formula, symmetry, method, wire-grid polarisation extinction ratio for 248 nm light [dB], transmission of the wire grid at 248 nm [%]
La3 S1 Sb2, P-3m1, "Meep, on r²SCAN+rVV10", 32.0, 44
shandite Rh3Sn2S2, R-3m, "Meep, on r²SCAN+rVV10", 28.8, 46